First-principles data

At the r²SCAN level, a (111) slab of C15 Al2Ca (outermost layer half a layer of Ca, subsurface Al) shows a work function of 3.17 eV. According to r²SCAN, the (101) surface of SrZn11 (space group I41/amd) (ending in half a plane of Zn over 2 Zn) has a work function of 3.66 eV.